Simulation summary

According to DFT-r2SCAN, Tb5Ge3C (P6_3/mcm, no. 193) has a density of 8.31 g/cm³.

At the r2SCAN+rVV10 shifted to the HSE06 gap level, NpHCl5 (C2/c) shows a refractive index at 589 nm (perpendicular to the bc plane) of 1.76, a refractive index at 589 nm (along b) of 1.85 and a refractive index at 589 nm (along c) of 1.96.

According to DFT-r2SCAN, Ti6AuGa5 (Immm) has a shear modulus of 72.5 GPa, a Young's modulus of 182 GPa, a Poisson ratio of 0.26, a density of 7.33 g/cm³, a hydrostatic bulk modulus of 126 GPa and a universal anisotropy index of 0.66.

According to PET-OMat-S (machine-learned potential), strontium gold zinc antimonide (Sr2AuZn2Sb3) (P6_3/mmc, no. 194) (at a pressure of 0.5 GPa) has a volume of 28.2 Å³/atom.